Calculated properties

Formula & Symmetry & Functional & Result \\
\hline
Cs$_{2}$CoCl$_{4}$ & Pnma, #62 & r²SCAN+U+rVV10 & rms displacement u$_{rms}$ of Cs along [100] at T = 298 K 0.162 Å; b-axis RMS displacement of Cs at 298 K 0.181 Å; root-mean-square displacement of cesium along the c axis at 298 K 0.200 Å; rms displacement u$_{rms}$ of Co along [100] at T = 298 K 0.144 Å; b-axis RMS displacement of Co at 298 K 0.149 Å; root-mean-square displacement of cobalt along the c axis at 298 K 0.146 Å \\
Sr$_{2}$Cu$_{2}$TeO$_{6}$Br$_{2}$ & P2$_{1}$/c, #14 & r²SCAN & rms displacement u$_{rms}$ of Te along [100] at T = 298 K 0.085 Å; b-axis RMS displacement of Te at 298 K 0.057 Å; root-mean-square displacement of tellurium along the c axis at 298 K 0.063 Å; rms displacement u$_{rms}$ of Br along [100] at T = 298 K 0.117 Å; b-axis RMS displacement of Br at 298 K 0.116 Å; root-mean-square displacement of bromine along the c axis at 298 K 0.165 Å \\
Ba$_{2}$YInSe$_{5}$ & Cmc2$_{1}$, #36 & r²SCAN+rVV10 & rms displacement u$_{rms}$ of In along [100] at T = 298 K 0.103 Å; b-axis RMS displacement of In at 298 K 0.128 Å; root-mean-square displacement of indium along the c axis at 298 K 0.115 Å; rms displacement u$_{rms}$ of Se along [100] at T = 298 K 0.101 Å; b-axis RMS displacement of Se at 298 K 0.109 Å; root-mean-square displacement of selenium along the c axis at 298 K 0.108 Å \\
Eu(SeO$_{3}$)Cl & Pnma, #62 & r²SCAN & rms displacement u$_{rms}$ of Cl along [100] at T = 298 K 0.152 Å; b-axis RMS displacement of Cl at 298 K 0.235 Å; root-mean-square displacement of chlorine along the c axis at 298 K 0.142 Å; rms displacement u$_{rms}$ of O along [100] at T = 298 K 0.162 Å; b-axis RMS displacement of O at 298 K 0.127 Å; root-mean-square displacement of oxygen along the c axis at 298 K 0.153 Å \\
K$_{2}$AgP & Cmcm, #63 & r²SCAN+rVV10 & rms displacement u$_{rms}$ of P along [100] at T = 298 K 0.148 Å; b-axis RMS displacement of P at 298 K 0.109 Å; root-mean-square displacement of phosphorus along the c axis at 298 K 0.121 Å \\
SrMnSbO$_{6}$ & P312, #149 & r²SCAN+U & root-mean-square displacement of oxygen along the c axis at 298 K 0.105 Å; square root of the mean-square displacement (MSD) of O along an axis normal to c at 298 K 0.099 Å \\
ZnNiP$_{4}$O$_{12}$ & C2/c, #15 & r²SCAN+U & rms displacement u$_{rms}$ of Zn along [100] at T = 298 K 0.089 Å; b-axis RMS displacement of Zn at 298 K 0.079 Å; root-mean-square displacement of zinc along the c axis at 298 K 0.090 Å; rms displacement u$_{rms}$ of Ni along [100] at T = 298 K 0.076 Å; b-axis RMS displacement of Ni at 298 K 0.074 Å; root-mean-square displacement of nickel along the c axis at 298 K 0.073 Å \\
CaTiTeO$_{6}$ & P$\bar{3}$1c, #163 & r²SCAN & root-mean-square displacement of oxygen along the c axis at 298 K 0.088 Å; square root of the mean-square displacement (MSD) of O along an axis normal to c at 298 K 0.083 Å \\
BaGa$_{2}$Te$_{2}$Se$_{2}$ & Cccm, #66 & r²SCAN+rVV10 & rms displacement u$_{rms}$ of Ba along [100] at T = 298 K 0.151 Å; b-axis RMS displacement of Ba at 298 K 0.109 Å; root-mean-square displacement of barium along the c axis at 298 K 0.128 Å; rms displacement u$_{rms}$ of Ga along [100] at T = 298 K 0.097 Å; b-axis RMS displacement of Ga at 298 K 0.131 Å; root-mean-square displacement of gallium along the c axis at 298 K 0.125 Å \\
melilite-type Ca$_{2}$BeSi$_{2}$O$_{7}$ & - & r²SCAN & root-mean-square displacement of calcium along the c axis at 298 K 0.079 Å; square root of the mean-square displacement (MSD) of Ca along an axis normal to c at 298 K 0.090 Å; root-mean-square displacement of beryllium along the c axis at 298 K 0.082 Å; square root of the mean-square displacement (MSD) of Be along an axis normal to c at 298 K 0.075 Å; root-mean-square displacement of silicon along the c axis at 298 K 0.062 Å; square root of the mean-square displacement (MSD) of Si along an axis normal to c at 298 K 0.064 Å \\
FrZnI$_{3}$ & Cmc2$_{1}$, #36 & r²SCAN+rVV10 & rms displacement u$_{rms}$ of Fr along [100] at T = 298 K 0.203 Å; b-axis RMS displacement of Fr at 298 K 0.231 Å; root-mean-square displacement of francium along the c axis at 298 K 0.182 Å; rms displacement u$_{rms}$ of Zn along [100] at T = 298 K 0.148 Å; b-axis RMS displacement of Zn at 298 K 0.175 Å; root-mean-square displacement of zinc along the c axis at 298 K 0.165 Å \\
Al2(HPO3)3 & P63/m & r²SCAN & root-mean-square displacement of aluminum along the c axis at 298 K 0.064 Å; square root of the mean-square displacement (MSD) of Al along an axis normal to c at 298 K 0.094 Å; root-mean-square displacement of hydrogen along the c axis at 298 K 0.168 Å; square root of the mean-square displacement (MSD) of H along an axis normal to c at 298 K 0.151 Å; root-mean-square displacement of phosphorus along the c axis at 298 K 0.071 Å; square root of the mean-square displacement (MSD) of P along an axis normal to c at 298 K 0.082 Å \\
Rb5LiNiSi2O8 & C2/c & r²SCAN+U & rms displacement u$_{rms}$ of O along [100] at T = 298 K 0.125 Å; b-axis RMS displacement of O at 298 K 0.135 Å; root-mean-square displacement of oxygen along the c axis at 298 K 0.121 Å \\
Cs$_{4}$Zn$_{3}$F$_{10}$ & Cmce, #64 & r²SCAN & rms displacement u$_{rms}$ of F along [100] at T = 298 K 0.136 Å; b-axis RMS displacement of F at 298 K 0.135 Å; root-mean-square displacement of fluorine along the c axis at 298 K 0.150 Å \\
AgCu$_{2}$F$_{6}$ & C2/m, #12 & r²SCAN & rms displacement u$_{rms}$ of F along [100] at T = 298 K 0.135 Å; b-axis RMS displacement of F at 298 K 0.120 Å; root-mean-square displacement of fluorine along the c axis at 298 K 0.138 Å \\
YOF & Pnma & r²SCAN & rms displacement u$_{rms}$ of F along [100] at T = 298 K 0.087 Å; b-axis RMS displacement of F at 298 K 0.083 Å; root-mean-square displacement of fluorine along the c axis at 298 K 0.084 Å \\
CaI$_{2}$·2H$_{2}$O & C2/m, #12 & r²SCAN+rVV10 & rms displacement u$_{rms}$ of H along [100] at T = 298 K 0.320 Å; b-axis RMS displacement of H at 298 K 0.235 Å; root-mean-square displacement of hydrogen along the c axis at 298 K 0.323 Å; rms displacement u$_{rms}$ of I along [100] at T = 298 K 0.162 Å; b-axis RMS displacement of I at 298 K 0.227 Å; root-mean-square displacement of iodine along the c axis at 298 K 0.171 Å \\
CrSnIrO$_{6}$ & P4$_{2}$nm, #102 & r²SCAN+U & root-mean-square displacement of chromium along the c axis at 298 K 0.049 Å; square root of the mean-square displacement (MSD) of Cr along an axis normal to c at 298 K 0.054 Å; root-mean-square displacement of tin along the c axis at 298 K 0.048 Å; square root of the mean-square displacement (MSD) of Sn along an axis normal to c at 298 K 0.055 Å; root-mean-square displacement of iridium along the c axis at 298 K 0.042 Å; square root of the mean-square displacement (MSD) of Ir along an axis normal to c at 298 K 0.046 Å \\
cotunnite-type CaH2 & Pnma & r²SCAN & rms displacement u$_{rms}$ of Ca along [100] at T = 298 K 0.090 Å; b-axis RMS displacement of Ca at 298 K 0.090 Å; root-mean-square displacement of calcium along the c axis at 298 K 0.092 Å; rms displacement u$_{rms}$ of H along [100] at T = 298 K 0.158 Å; b-axis RMS displacement of H at 298 K 0.158 Å; root-mean-square displacement of hydrogen along the c axis at 298 K 0.154 Å \\
Co$_{2}$GeO$_{4}$ & R$\bar{3}$m, #166 & r²SCAN+U & root-mean-square displacement of cobalt along the c axis at 298 K 0.069 Å; square root of the mean-square displacement (MSD) of Co along an axis normal to c at 298 K 0.067 Å; root-mean-square displacement of germanium along the c axis at 298 K 0.058 Å; square root of the mean-square displacement (MSD) of Ge along an axis normal to c at 298 K 0.058 Å; root-mean-square displacement of oxygen along the c axis at 298 K 0.072 Å; square root of the mean-square displacement (MSD) of O along an axis normal to c at 298 K 0.072 Å \\
LaYO$_{3}$ & P2$_{1}$/m, #11 & r²SCAN & rms displacement u$_{rms}$ of La along [100] at T = 298 K 0.074 Å; b-axis RMS displacement of La at 298 K 0.068 Å; root-mean-square displacement of lanthanum along the c axis at 298 K 0.082 Å; rms displacement u$_{rms}$ of Y along [100] at T = 298 K 0.079 Å; b-axis RMS displacement of Y at 298 K 0.069 Å; root-mean-square displacement of yttrium along the c axis at 298 K 0.069 Å \\